Within r²SCAN, Cd2LaRh in Cmcm (+2% uniaxial strain parallel to [010]) is found to have a longest Rh–X distance (X = first-shell neighbor) of 3.240 Å and a mean transverse strain ε_trans of -0.470 %.